r2SCAN run on Cu2Au5Zn (I4/mmm) finished: modulus of rigidity = 24.1 GPa, Young's modulus E = 68.5 GPa, lateral contraction ratio ν = 0.42, theoretical density = 15.6 g/cm³, bulk modulus of elasticity = 151 GPa, universal anisotropy index (5G_V/GR + KV/KR − 6) = 1.8
r2SCAN run on ordered Mg0.5Zn0.5Ir (C2/m, no. 12) finished: modulus of rigidity = 81.1 GPa, Young's modulus E = 212 GPa, lateral contraction ratio ν = 0.31, theoretical density = 13.6 g/cm³, bulk modulus of elasticity = 183 GPa, universal anisotropy index (5G_V/GR + KV/KR − 6) = 1.6